Formula; Symmetry; Case; Method; Remark; Result
CoFeAlO4; P4122, #91; at 600 K; r²SCAN+U; -; "50% thermal conductivity accumulation frequency at 100 nm grain size 89 cm-1; 90% thermal conductivity accumulation frequency at 100 nm grain size 213 cm-1"
La4IrSn8; Pmm2, #25; -; DFT (r2SCAN); -; "elastic tensor component C11 117 GPa; elastic tensor component C12 41.1 GPa; elastic tensor component C13 40.2 GPa; elastic tensor component C22 106 GPa; elastic tensor component C23 42.9 GPa; elastic tensor component C33 65.1 GPa"
RbLiBr2; Cmcm, #63; -; r²SCAN and r²SCAN+rVV10; has imaginary modes; "high-frequency dielectric constant 2.64; refraction index 1.62; birefringence 0.002; below-gap reflectance 0.057; αe 10.3 Å³ per formula unit; ωLO,max 372 cm-1"
RbPbLaCl6; P-31c, #163; -; hybrid DFT (HSE06); -; "computed direct band gap 5.79 eV; computed SOC-corrected band gap 4.82 eV; computed lowest direct energy gap with spin–orbit effects 4.86 eV"
ZnSi; R-3m, #166; -; hybrid DFT (HSE06); doubtful: it relaxed to a cell whose proportions differ from the given one's by over 8%; lowest zone-center optical phonon frequency (negative if imaginary) 34.97 cm-1
VCoNiAl; F-43m; -; DFT (r2SCAN); -; "wavelength of the reflectance dip 440 nm; reflectance R(λ_dip) 48 %"
Fr2CaH4; I4/mmm, #139; at 300 K; DFT (r2SCAN); -; "percentage ratio of third-order to harmonic forces under classical thermal sampling 25; four-phonon share of heat-carrying phonon scattering in per cent 12; Wigner coherence term as a percentage of total κL 6"
FeNiPt4; Cmmm, #65; -; DFT (PBEsol); -; "EPC constant λ for minority-spin electrons 0.33; minority-spin transport electron-phonon coupling constant 0.36"
Ag2Zr(SeO3)2F2; Cmce, #64; V_Zr, in equilibrium with the phases into which the crystal would decompose; r²SCAN with HSE06 band edges; -; midgap formation energy 2.49 eV
LiMoOCl2F3 (0 1 1); P-1, #2; -; r²SCAN+rVV10; -; surface energy per unit area 0.27 J/m²
AgCuCdSiS4; I-4, #82; -; perturbation theory (r²SCAN); -; ion-clamped dielectric constant passed to AMSET 6.4
KBa3IrO6; R-3c, #167; -; DFT (r2SCAN); -; "dE_g/dP -16.0 meV/GPa; computed band gap volume deformation potential 1.27 eV; computed aV (lowest direct gap) 1.16 eV; normalized volume derivative of the magnetic moment, (V/M)(dM/dV) 0.14; bulk modulus (K) 79.7 GPa"
Tl2Cu2CrSe4; C2/m, #12; -; DFT (r2SCAN); -; magnetization M 0.30 Bohr magnetons per atom
NaTlBeCl4; P21/m, #11; -; r²SCAN+rVV10; -; "electric field gradient Vzz at Be -0.031 ×10²¹ V/m²; EFG asymmetry (Be) 0.29; unsigned quadrupole coupling constant (QCC) of Be 0.039 MHz; highest zero-field quadrupole resonance frequency of the Be nuclei 0.020 MHz"
Sr2AlO3F; P4/nmm; -; DFT (r2SCAN); -; "elastic tensor component C11 204 GPa; elastic tensor component C12 108 GPa; elastic tensor component C13 64.2 GPa; elastic tensor component C33 186 GPa; elastic tensor component C44 55.4 GPa; elastic tensor component C66 121 GPa"
Ag2ZnSiO4; I-4, #82; -; DFT (r2SCAN); -; "high-frequency dielectric constant 4.09; ionic dielectric constant 6.31; refraction index 2.02; birefringence 0.041; below-gap reflectance 0.114; αe 12.5 Å³ per formula unit"
GdCuW2O8; P-1, #2; -; DFT (r2SCAN); -; "effective density of states in the valence band at 300 K 1.2e+21 cm^-3; valence-band separation Ev1 − Ev2 within the VBM spin channel 0.00 eV; splitting between the highest spin-up and highest spin-down valence states 0.00 eV"
Y3Ni4Al2 (1 0 0); C2/m, #12; top layer a half layer of Y, then Ni; DFT (r2SCAN); -; work function 3.02 eV
Pb2OSe; C2/c, #15; -; DFT (r2SCAN); -; bulk modulus B 32 GPa
CaLaPd4Ga2; P-6m2, #187; -; DFT (r2SCAN); -; "reflectivity at 450 nm 42 %; reflectivity at 550 nm 46 %; reflectivity at 633 nm 60 %; reflectivity at 650 nm 63 %"
Nb15VMn15Si (0001); R3m, #160; no spin; DFT (r2SCAN); -; surface energy per unit area 2.92 J/m²
MoSeS; P-3m1, #164; conduction electrons; r²SCAN with spin–orbit coupling; The undoped crystal's own electrons and holes change the coefficient by 10 μV/K or more up to 10¹⁹ per cm³ at 900 K, and the second set's often at heavier doping and lower temperature too. Those values hang on the gap, and on giving electrons and holes the same relaxation time. r2SCAN usually makes a gap too narrow. HSE06 gives these bands a gap of 1.26 eV; "S (600 K, doping 1e+18 cm⁻³) -703 uV/K; S (600 K, doping 1e+19 cm⁻³) -507 uV/K; S (600 K, doping 1e+20 cm⁻³) -313 uV/K; S (600 K, doping 1e+21 cm⁻³) -142 uV/K"
CsFeNpS3; Cmcm, #63; -; r²SCAN+rVV10; -; magnetization M 0.00 Bohr magnetons per atom
Tl2NdSmS4; P2/m, #10; -; hybrid DFT (HSE06); 4f levels left out; computed band gap Eg 2.13 eV
Ag2MnCO2F6; C2/m; -; DFT (r2SCAN); -; "mass per unit volume 4.51 g/cm^3; signed distance to the hull of all other phases (positive above) -1 meV/atom; crystal binding energy relative to isolated atoms 4.17 eV per atom"
Ta4Ni2C; Fd-3m, #227; -; DFT (r2SCAN); -; "plasma frequency 1.72 eV; rms Fermi velocity ⟨v_F²⟩^(1/2) 1.34 ×10⁵ m/s; bulk resistivity × electron mean free path 26.0 ×10⁻¹⁶ Ω m²"
Mg3RuPd2Sn3 (11-20); P-62m, #189; top layer a half layer of Sn, then 2 Sn; DFT (r2SCAN); -; work function 4.50 eV
SbOF3; P212121, #19; -; DFT (r2SCAN); without LO-TO splitting; highest optical phonon frequency at Γ 891 cm-1
Cs4PaO4; C2/m, #12; -; r²SCAN+rVV10; -; "average Bader volume of Cs 48.6 Å3; average Bader volume of Pa 16.8 Å3; average Bader volume of O 16.5 Å3"
Ca2IrPt3Ga4; P-4m2; -; DFT (r2SCAN); -; "ε″ (interband, 0.5 eV) 69; ε″ (interband, 0.75 eV) 67; ε″ (interband, 1 eV) 37; ε″ (interband, 1.25 eV) 26; ε″ (interband, 1.5 eV) 26; ε″ (interband, 2 eV) 20"
FePd5 (0 0 1); Cmmm, #65; -; DFT (r2SCAN); -; surface energy per unit area 1.77 J/m²
AgTeO3; P21/m, #11; -; DFT (r2SCAN); -; "elastic tensor component C11 109 GPa; elastic tensor component C12 56.1 GPa; elastic tensor component C13 47.6 GPa; elastic tensor component C22 210 GPa; elastic tensor component C23 49.9 GPa; elastic tensor component C33 140 GPa"